Compound  Space group  Method  Result
rhombohedral Ti4Mn4N  R-3m  PBEsol  unit cell volume (hexagonal axes, 81 atoms) 987.4 Å³
pyrochlore La2Hf2O7  Fd-3m  HSE06+D3  unit cell volume 1220 Å³; number of atoms in the cell 88; volume per atom 13.86 Å³
VWTa2C4  R-3m  MACE-MPA-0 (machine-learned potential)  unit cell volume (hexagonal axes) 251.7 Å³; number of formula units Z 3
orthorhombic BaSnO3  Pnma  MACE-MPA-0 (machine-learned potential)  unit cell volume (20 atoms) 391.1 Å³
rhombohedral NaTlAg2Cl6  R3  r2SCAN+rVV10  unit cell volume (hexagonal axes, Z = 3) 729.3 Å³; volume per atom 24.31 Å³
orthorhombic Cu2InSn  Amm2  PET-OMat-S (machine-learned potential)  unit cell volume 147.2 Å³; number of atoms in the cell 8
C6N6O3  P21/c  r2SCAN+D3(BJ)  unit cell volume 777.8 Å³; number of formula units Z 4; volume per atom 12.96 Å³
rhombohedral Ta2Au2C  R-3m  r2SCAN  unit cell volume (hexagonal axes, 15 atoms) 230.6 Å³
trigonal TiO2  P3221  PBEsol  unit cell volume (Z = 3) 177.3 Å³; volume per atom 19.70 Å³
tetragonal ZrMn4Al8  I4/mmm  r2SCAN  unit cell volume (26 atoms) 388.2 Å³
tetragonal BaCaSb  P4/nmm  vdW-DF3-opt1  unit cell volume (Z = 2) 213.7 Å³
monoclinic VMo2GeSi5  Cm  SevenNet-0 (machine-learned potential)  unit cell volume (Z = 2) 246.6 Å³
cubic Zr3N4  I-43d  PBE  unit cell volume (28 atoms) 449.5 Å³
monoclinic Rb2IrCl2F4  C2/m  r2SCAN  unit cell volume 377.3 Å³; number of atoms in the cell 18; volume per atom 20.96 Å³
hexagonal Zr5As3P  P63/mcm  r2SCAN  unit cell volume 333.2 Å³; number of atoms in the cell 18
tetragonal BaCu3In  I4mm  PET-MAD-S 1.6 (machine-learned potential)  unit cell volume (10 atoms) 213.3 Å³